DFT results

- vertical GaS/HfNBr heterostructure of monolayers: r2SCAN+rVV10 binding energy 13.4 meV/Å², spacing 3.55 Å, interface dipole 0.0334 eV
- Bi2 Ca5 O2 (#123), +3.6% biaxial strain in the (001) plane: GW (G0W0@HSE06) calculated band gap 2.3 eV
- Mn2CrTe4 (Imma): r2SCAN+rVV10 plasma frequency 2.73 eV, rms Fermi velocity 4.61 ×10⁵ m/s, resistivity times mean free path 33.3 ×10⁻¹⁶ Ω m², lowest plasma frequency 2.55 eV, highest plasma frequency 2.95 eV, resistivity times mean free path along best axis 28.5 ×10⁻¹⁶ Ω m²
- indium vanadate (InVO4) (#63): HSE calculated band gap 4.7 eV
- H2 O5 Sr3 V2(001) (#71), terminated by O over Sr: r²SCAN tensile surface stress averaged over directions 1.7 N/m
- Be1 Li1 P1 (#194): r²SCAN bulk modulus 59 GPa
- Bi1 Ca1 Cu1 (#62): r²SCAN (remark: doubtful: it relaxed to a cell whose proportions differ from the given one's by over 8%) volume 25 Å³/atom
- Fe2 Na6 O5 (#8): GGA-PBEsol volume 15 Å³/atom
- RbCeCoSe3 (Cmcm): HSE calculated band gap 1.4 eV
- InGa3Se4 (Pmm2), neutral Ga-on-In antisite, 32-atom cell: rVV10 mean outward shift of the defect site's first shell of neighbours -0.134 Å, largest shift of a host atom 0.179 Å
- AgIn5 (I4/mcm), at 3 GPa: GGA-PBEsol (remark: doubtful) density of states within about 0.4 eV of the Fermi level 0.350 states/eV per atom
- Ge1 Li1 Mg1 Na1 (#216): r²SCAN mean Bader basin volume (Na) 9.2 Å³, mean Bader basin volume (Li) 4.0 Å³, mean Bader basin volume (Mg) 8.6 Å³, mean Bader basin volume (Ge) 52.0 Å³